Calculated properties

At the GGA-PBE level, TiSe (Pnma) shows a unit-cell volume of 141.9 Å³ and a number of atoms in the cell of 8. According to r²SCAN, Th4C3 (Pm-3m) has a unit-cell volume (Z = 1) of 150.4 Å³.